Compound & Space group & System & Functional & Remark & Result & experimental value \\
\hline
PbZrS3 & Pnma & - & r2SCAN+rVV10 & - & formation energy per atom -1.33 eV per atom & - \\
Hf$_2$TeS$_6$ & C2/m, #12 & - & HSE06 with spin–orbit coupling & - & intrinsic Seebeck coefficient along the direction of highest electrical conductivity at 900 K -593 uV/K; Seebeck coeff. (intrinsic, 2nd most conductive direction, 900 K) 67 uV/K; thermoelectric power of the undoped crystal along its least conducting principal axis at 900 K 501 uV/K & - \\
Co$_2$Pd & Fd$\bar{3}$m, #227 & - & r2SCAN & - & Fermi-level DOS projected onto Co 3d orbitals (per eV per Co atom) 0.69; Fermi-level DOS projected onto Pd 4d orbitals (per eV per Pd atom) 0.38 & - \\
H-type La$_2$Si$_2$O$_7$ & P$\bar{1}$, #2 & Si 2p, reference: silicon, in space group 227 & r2SCAN & - & core-level binding energy referenced to the VBM 99.04 eV; core-level shift 0.25 eV; initial-state BE shift -1.80 eV; final-state contribution to the core-level shift 2.05 eV & - \\
Sr$_2$NdBiO$_6$ & P2$_1$/c, #14 & - & r2SCAN & - & Sr RMS displacement per axis at 0 K 0.042 angstrom; Nd RMS displacement per axis at 0 K 0.032 angstrom; Bi RMS displacement per axis at 0 K 0.026 angstrom; O RMS displacement per axis at 0 K 0.062 angstrom & - \\
Sr$_2$Pd$_3$In$_6$ & P$\bar{6}$2m, #189 & - & r2SCAN & - & ħω_p (intraband, unscreened) 4.54 eV; minimum principal-axis bare plasma energy ħω_p,min 4.29 eV; lowest plasmon frequency 10.98 eV; −ε$_1$/ε$_2$ at 633 nm 0.95; solar energy absorption of an opaque layer 32 %; T$_{vis}$ of a 10 nm film 32 % & - \\
Cr6NiIr5 & Immm & - & r2SCAN & - & max. atomic-sphere spin moment m$_s$ 2.61 μB; energy of the most stable non-altermagnetic spin configuration with respect to the most stable altermagnetic one -197 meV per magnetic atom & - \\
SiSe$_2$ & P2$_1$/c, #14 & Br dopant on a Se site ($\mathrm{Br_{Se}}$), Wyckoff 4e, fractional coordinates (0.28, 0.03, 0.62), defect formation energy minimized over allowed chemical potentials & r2SCAN+rVV10 with HSE06 band edges & - & defect formation energy at the valence band maximum (q = +1) -0.36 eV; defect formation energy at the valence band maximum (q = 0) 1.83 eV; defect formation energy at the valence band maximum (q = -1) 3.36 eV & - \\
Li4AgCrCl8 & Cmmm & - & r2SCAN+U & - & magnetization 0.13 T & - \\
Rh contact to Ge(110) & - & - & r2SCAN with HSE06 band edges & - & Schottky barrier height for electrons 0.702 eV; Schottky barrier height for holes -0.0493 eV & Rh on Ge: Schottky barrier for electrons 0.4 eV (300 K, n-type, highest reported value) \\
BaCaZn$_2$ & P4/mmm, #123 & - & r2SCAN & - & d$_{NN}$(Zn–Zn) 3.00 angstrom; nearest-neighbour bond length d(Ca–Zn) 3.14 angstrom; nearest-neighbour bond length d(Ba–Zn) 3.59 angstrom & - \\
Sr3Rh4As4 & Pmmm & - & r2SCAN & - & σ$_{abs}$/V for a small spherical nanoparticle in water at λ = 400–700 nm 22 μm²/μm³; σ$_{abs}$/V for a small spherical nanoparticle in water at λ = 700–1350 nm 6.5 μm²/μm³ & - \\
MgZr$_2$Al$_3$ & R$\bar{3}$m, #166 & - & r2SCAN & - & mean imaginary dielectric constant ε₂ due to interband transitions at wavelengths of 800 to 2500 nm 32 & - \\
bilayer with Mo$_{0.25}$W$_{0.75}$Te$_2$ on top of HfS$_2$ & - & - & r2SCAN+rVV10 & unreliable, as it has next to no gap & areal binding energy 15.79 meV Å⁻²; interface spacing 3.595 angstrom; interfacial dipole step ΔV -0.166 eV & - \\
Mg$_2$Cd$_4$SeTe$_5$ & P3m1, #156 & - & GAM & - & directional harmonic mean hole mass ⟨1/m$_h$*⟩⁻¹ 0.226 m₀; shear modulus (VRH average) 13.25 GPa; VRH Young's modulus 34.77 GPa; c$_{11}$ 51.51 GPa; c$_{12}$ 21.99 GPa & - \\
Hg$_2$CdTeSe$_2$ & Cmc2$_1$, #36 & - & r2SCAN with spin–orbit coupling & The undoped crystal's own electrons and holes change the coefficient by 10 μV/K or more up to 10¹⁹ per cm³ at 300 K, up to 10²⁰ at 600 K and up to 10²⁰ at 900 K, and the second set's often at heavier doping and lower temperature too. Those values, of which some even have their sign reversed, hang on the gap, and on giving electrons and holes the same relaxation time. r2SCAN usually makes a gap too narrow. HSE06 gives these bands a gap of 0.29 eV & σ/τ at zero doping and T = 300 K 0.43 ×10¹⁸ per Ω m s; σ/τ at zero doping and T = 600 K 1.2 ×10¹⁸ per Ω m s; σ/τ at zero doping and T = 900 K 2.3 ×10¹⁸ per Ω m s & - \\
Pm$\bar{3}$m CuAu$_3$(100)/Cmc2$_1$ BaZnF$_4$(010) junction & - & - & r2SCAN+rVV10 & this method failed a lab check: work of separation & interface separation energy 0.49 J m-2 & - \\
Ca$_3$Ru$_2$O$_7$ & P2/c, #13 & (100) surface, outermost layer O, subsurface Ca & r2SCAN & - & magnetization integrated within the sphere around each topmost Ru atom 1.13 μB & - \\
La$_2$OS$_2$ & Cmc2$_1$, #36 & - & r2SCAN & - & root-mean-square displacement of sulfur atoms along a at 298 K 0.089 angstrom; u$_{rms}$(S) along b at 298 K 0.099 angstrom; u$_{rms}$ of S along c at 298 K 0.096 angstrom & - \\
ZnMn$_2$GeO$_6$ & R3, #146 & at a temperature of 600 K & r2SCAN+U & - & third- to second-order force ratio F$_3$/F$_2$ in percent at classical thermal displacements 20; percentage share of four-phonon interactions in the scattering of heat-conducting phonons 16; tunnelling contribution as a percentage of thermal conductivity 18 & - \\
GeN$_2$I$_2$ & C2/m, #12 & - & r2SCAN+rVV10 shifted to the HSE06 gap & - & energy at which direct absorption first reaches 1 per micrometre 3.22 eV; calculated blueshift of the absorption onset from the bandgap 0.41 eV; energy at which direct absorption first reaches 10 per micrometre 3.23 eV; linear absorption coefficient (direct transitions, 589 nm) 0.00 per μm; ideal solar cell efficiency for a 0.5 μm thick absorber with direct absorption only 2.3 % & - \\
La2Ir3Sn & R-3m & - & r2SCAN & - & reflectivity (450 nm) 51 %; reflectivity (550 nm) 52 %; reflectivity (633 nm) 56 %; reflectivity (650 nm) 57 % & - \\
Ti$_4$C$_3$O & Cmmm, #65 & (110) surface, outermost layer a half-occupied layer of CO, subsurface 2 Ti & r2SCAN & - & shift of the outer C atoms toward the vacuum, relative to the slab midplane -0.21 angstrom; shift of the outer O atoms toward the vacuum, relative to the slab midplane -0.26 angstrom & - \\
BiCr$_3$(BO$_3$)$_4$ & R32, #155 & (11$\bar{2}$3) surface, outermost layer a half-occupied layer of O, subsurface a half-occupied layer of Cr, B, 2 O (out of 3 O), a half-occupied layer of O, O, a half-occupied layer of B, Cr, 2 O, 2 O, B (out of BO) and 2 Cr, from the bulk band edges & HSE06 & - & surface electron affinity 2.61 eV & - \\